DFT results

[DFT (r2SCAN)] B1 Rh2 Zn1 (space group #160): reflectance at 450 nm = 45 %, reflectance at 550 nm = 46 %, reflectance at 633 nm = 46 %, reflectance at 650 nm = 47 %
[r2SCAN+U] Ni1 O18 V11 (space group #1): NN V–O separation = 1.93 Å, NN Ni–O separation = 2.01 Å
[r2SCAN+rVV10] Fm-3m MnS(100) on P3121 Te(10-10): work of separation per unit area = 0.371 J/m2, shortest interatomic distance across the interface = 3.04 Å, interface dipole Δ = 0.137 eV
[r2SCAN+rVV10 with HSE06 band edges] Cmc2_1 Y3GaO6 (110)/Pnma TaVO5 (100) heterojunction: barrier height for holes going from Y3GaO6 to TaVO5 = 0.73 eV, barrier height for electrons going from TaVO5 to Y3GaO6 = 2.67 eV
[HSE06+D3] zinc-blende ZnPo: calculated energy band gap = 0.62 eV
[a dielectric-dependent hybrid + spin-orbit coupling] LaAl0.75Lu0.25O3/KTa0.75Nb0.25O3 on LaAl0.75Lu0.25O3(001): barrier height for holes going from LaAl0.75Lu0.25O3 to KTa0.75Nb0.25O3 = 0.426 eV, calculated bandgap of LaAl0.75Lu0.25O3 = 5.942 eV, calculated bandgap of KTa0.75Nb0.25O3 = 3.574 eV
[DFT (r2SCAN)] cubic Laves phase erbium dialuminide (remark: metallic, and in good metals electrons carry most of the heat): Pugh's ratio B/G = 1.27, longitudinal sound velocity = 5.41 km s⁻¹, transverse acoustic velocity = 3.35 km s⁻¹, average sound velocity = 3.69 km s⁻¹, θ_D = 408 K, κ_L,min = 0.93 W m⁻¹ K⁻¹
[DFT (r2SCAN)] As4 Ge1 Y5 (space group #87): real part of the relative permittivity at 633 nm = 3.9, optical dielectric constant (imaginary part, 633 nm) = 8.0